Pt$_{3}$SeTe$_{5}$ [P31m, #157] | PET-OMAD-S (machine-learned potential) | bulk elastic modulus 58 GPa